Simulation summary

[DFT-PBEsol] In2Sc3Ga2N7 in I4mm: unit cell volume = 313.8 Å³, number of formula units Z = 2